DFT results

According to r2SCAN, monoclinic CdGeZn2O4 (P2/m, no. 10) (remark: doubtful) has an electron effective mass m* of 0.60 m0.

At the rSCAN level, NaCl-type CsF (ε = +1.6% along [001], all other strain components zero) shows an electron effective mass m* of 0.42 m0.

According to r²SCAN+rVV10, monoclinic K2TlGaI4 (P2/m, no. 10) has an electron effective mass m* of 0.47 m0.

At the r²SCAN+rVV10 level, triclinic ordered K0.5Li0.5NpCl4 (P-1, no. 2) shows an electron effective mass m* of 31.00 m0.

At the TPSS level, cubic RbCaH3 (Pm-3m, no. 221) ((001) plane strained biaxially by +0.8%) shows an electron effective mass m* of 0.51 m0.

At the mBJ level, tetragonal ScHf2NbO8 (I-4m2, no. 119) (in the AlHf2NbO8 lattice) shows an electron effective mass m* of 1.41 m0.

At the r2SCAN level, hexagonal RbLa2C6O6N6Cl (P6_3/m, no. 176) shows an electron effective mass m* of 37.00 m0.

According to r²SCAN+rVV10, orthorhombic BaIn2Te2S2 (Cccm, no. 66) has an electron effective mass m* of 0.47 m0.

According to r2SCAN, Zr3SiO8 (I-42m) has an electron effective mass m* of 2.00 m0.

According to r²SCAN+U, tetragonal LiNiIrF6 (P4_2nm, no. 102) has an electron effective mass m* of 13.00 m0.

According to HISS, orthorhombic ordered In0.8Al0.2P0.2As0.8 (Imm2, no. 44) has an electron effective mass m* of 0.08 m0.

According to LDA, NaLi2N9 (C2/m) has an electron effective mass m* of 1.37 m0.

According to r²SCAN+rVV10, monoclinic RbK2GeSe3 (C2/m, no. 12) has an electron effective mass m* of 0.71 m0.

At the r2SCAN level, triclinic AgNpO2(SeO3) (P-1, no. 2) shows an electron effective mass m* of 16.00 m0.

According to LDA, trigonal TlCdInBr6 (P312, no. 149) (remark: doubtful) has an electron effective mass m* of 0.55 m0.

According to r²SCAN+rVV10, orthorhombic (N2H6)(AsF3)F2 (Ama2, no. 40) has an electron effective mass m* of 1.50 m0.

According to r²SCAN+U+rVV10, monoclinic RbCrCl3 (C2/c, no. 15) has an electron effective mass m* of 6.30 m0.

According to r²SCAN+D3(BJ), monoclinic C3H5AuClN (P2_1/m, no. 11) has an electron effective mass m* of 2.34 m0.

According to r²SCAN+rVV10, triclinic C10H10BrClN2OS (P-1, no. 2) has an electron effective mass m* of 2.40 m0.

At the r2SCAN level, rhombohedral Sn4ZnSe2Te3 (R3m, no. 160) (remark: doubtful: the gap is so narrow that the bands may be inverted) shows an electron effective mass m* of 0.21 m0.

According to r²SCAN+rVV10, cubic Ba2AgBi (Fm-3m, no. 225) has an electron effective mass m* of 0.16 m0.

At the r2SCAN level, tetragonal FrClO4 (P4_2/nmc, no. 137) shows an electron effective mass m* of 0.51 m0.

At the r²SCAN+rVV10 level, rhombohedral Cs3Sc2Cl9 (R-3c, no. 167) shows an electron effective mass m* of 11.00 m0.

According to PBEsol, monoclinic ordered In0.8Al0.1Ga0.1P0.6As0.4 (C2, no. 5) has an electron effective mass m* of 0.03 m0.